{"compound": "Hf2Zn3Al", "space_group": "P6_3/mmc, no. 194", "method": "DFT (r2SCAN)", "magnetisation μ0M [T]": 0.19, "spin polarization ratio at the Fermi level [%]": -17}
{"compound": "CaCu6Al6", "space_group": "C2/m, no. 12", "method": "AM05", "N(E) within ~0.4 eV of EF [states/eV per atom]": 0.283}
{"compound": "SiGeCl4", "space_group": "Pmn21", "system": "+2% biaxial strain in the (100) plane", "method": "r2SCAN+D3(BJ)", "remark": "without LO-TO splitting", "ω_max(Γ) [cm^-1]": 608}
{"compound": "ZrS", "space_group": "P6_3/mmc, no. 194", "method": "DFT (r2SCAN)", "formation energy [eV atom⁻¹]": -1.75}
{"compound": "Hf4Ru5In", "space_group": "P4/mmm", "method": "DFT (r2SCAN)", "indium electric field gradient (Vzz) [×10²¹ V/m²]": -4.89, "indium electric field gradient (EFG) asymmetry parameter": 0.00, "absolute value of the nuclear quadrupole coupling constant of indium [MHz]": 91.3, "max. NQR freq. (In) [MHz]": 15.2}
{"compound": "HfF4", "space_group": "C2/c, no. 15", "method": "DFT (r2SCAN)", "vibrational Helmholtz free energy at 50 K [meV/atom]": 55, "vibrational Helmholtz free energy at 100 K [meV/atom]": 53, "vibrational Helmholtz free energy at 200 K [meV/atom]": 43, "vibrational Helmholtz free energy at 298 K [meV/atom]": 24, "vibrational Helmholtz free energy at 600 K [meV/atom]": -71, "vibrational Helmholtz free energy at 1000 K [meV/atom]": -255}
{"compound": "TiGeTe4", "space_group": "Cmc2_1, no. 36", "method": "r2SCAN+rVV10", "elastic constant C44 [GPa]": 20.0, "elastic constant C55 [GPa]": 24.2, "elastic constant C66 [GPa]": 13.8}
{"compound": "ZnMnGa4Se8", "space_group": "C2, no. 5", "system": "at 300 kelvin", "method": "r2SCAN+rVV10", "50% thermal conductivity accumulation frequency [cm^-1]": 37, "90% thermal conductivity accumulation frequency [cm^-1]": 70}
{"compound": "rutile GeO2", "space_group": "P4_2/mnm, no. 136", "system": "nitrogen–hydrogen complex (N_{O}–H_{i})", "method": "hybrid DFT (HSE06)", "remark": "N_O–H_i(+4) may not be converged", "M_tot (q = +4) [Bohr magnetons]": 0}
{"compound": "VSn3S6Se2", "space_group": "Cm", "system": "neutral Se-on-Sn antisite (next to 4 S and 2 Se), 24-atom cell", "method": "DFT (r2SCAN)", "total spin moment ms of the cell [Bohr magnetons]": 2, "largest on-site spin moment [Bohr magnetons]": 1.658}
{"compound": "tetragonal YNbO4", "system": "cobalt on the niobium site", "method": "r2SCAN with HSE06 band edges", "remark": "further charges may be stable", "unpaired electron number in the q = +3 state": 3, "unpaired electron number in the q = +2 state": 0.00, "unpaired electron number in the q = 0 state": 4, "unpaired electron number in the q = -1 state": 5, "unpaired electron number in the q = -2 state": 4, "unpaired electron number in the q = -3 state": 3}
{"compound": "Sr2Zr7O16", "space_group": "R-3, no. 148", "system": "free carriers (electrons)", "method": "HSE06 with spin–orbit coupling", "S (900 K, doping 1e+18 cm⁻³) [μV K⁻¹]": -833, "S (900 K, doping 1e+19 cm⁻³) [μV K⁻¹]": -634, "S (900 K, doping 1e+20 cm⁻³) [μV K⁻¹]": -436, "S (900 K, doping 1e+21 cm⁻³) [μV K⁻¹]": -238}
{"compound": "Cs2LiScI6", "space_group": "P-3m1", "system": "holes", "method": "HSE06 with spin–orbit coupling", "S (300 K, doping 1e+18 cm⁻³) [μV K⁻¹]": 574, "S (300 K, doping 1e+19 cm⁻³) [μV K⁻¹]": 377, "S (300 K, doping 1e+20 cm⁻³) [μV K⁻¹]": 196, "S (300 K, doping 1e+21 cm⁻³) [μV K⁻¹]": 83}
{"compound": "CaEuPdPtGe6", "space_group": "Amm2, no. 38", "method": "HSEsol", "net magnetization [μB per atom]": 0.69}
{"compound": "HfTiGe", "space_group": "I4/mmm, no. 139", "method": "DFT (r2SCAN)", "D(EF) with spin-orbit interaction [per eV per atom]": 0.52}
{"compound": "TaNbPd6", "space_group": "P-6m2", "system": "+1% biaxial strain in the (11-20) plane", "method": "hybrid DFT (HSE06)", "computed band-gap energy [eV]": 0.00}
{"compound": "Pt3In7", "space_group": "Im-3m, no. 229", "method": "r2SCAN with spin–orbit coupling", "remark": "The undoped crystal's own electrons and holes change the coefficient by 10 μV/K or more up to 10²¹ per cm³ at 300 K, up to 10²¹ at 600 K and up to 10²¹ at 900 K, and the second set's often at heavier doping and lower temperature too. Those values, of which some even have their sign reversed, hang on the overlap, and on giving electrons and holes the same relaxation time. HSE06 gives these bands no gap", "relaxation-time-normalized electrical conductivity of the undoped crystal at 300 K [×10¹⁸ per Ω m s]": 390, "relaxation-time-normalized electrical conductivity of the undoped crystal at 600 K [×10¹⁸ per Ω m s]": 390, "relaxation-time-normalized electrical conductivity of the undoped crystal at 900 K [×10¹⁸ per Ω m s]": 380}
{"compound": "ZrSe2 on In2Se3-tet", "method": "HSE06 with r2SCAN's spin-orbit shift", "computed Eg(In2Se3-tet) [eV]": 1.504, "computed Eg(ZrSe2) [eV]": 1.075}
{"compound": "Y2Co3Ni", "space_group": "R-3m, no. 166", "system": "(10-11)-oriented surface, outermost layer half a layer of Co, subsurface Y", "method": "DFT (r2SCAN)", "surface energy [J m-2]": 1.72}
{"compound": "Sc4PTeSe2", "space_group": "P2/m, no. 10", "method": "DFT (r2SCAN)", "CIELAB lightness L*": 57, "CIELAB a*": 4, "b* value": 0.00, "chroma C*": 4}
{"compound": "Sr2RuZnN", "space_group": "P4/mmm, no. 123", "method": "DFT (r2SCAN)", "CIELAB lightness L*": 81, "CIELAB a*": -1, "b* value": -1, "chroma C*": 1}
{"compound": "ScTa2Ru3", "space_group": "P4/mmm, no. 123", "method": "DFT (PBEsol)", "(ρλ)_ab [10⁻¹⁶ Ω m²]": 10.88, "ρλ figure of merit for c-axis transport [10⁻¹⁶ Ω m²]": 33.84, "Poisson's ratio νH in the Hill approximation": 0.332, "speed of sound (longitudinal, polycrystalline) [km/s]": 5.166, "transverse elastic wave velocity in the polycrystal [km/s]": 2.591, "θD from elastic constants [K]": 346.3}
{"compound": "K4OsO5", "space_group": "C2", "method": "hybrid DFT (HSE06)", "computed band-gap energy [eV]": 2.56}
{"compound": "PbSn2S5", "space_group": "Pnma, no. 62", "method": "r2SCAN+rVV10", "theoretical density [g/cc]": 5.08, "E_hull (compound itself excluded from the hull) [meV/atom]": 43, "E_coh per atom [eV atom⁻¹]": 3.70}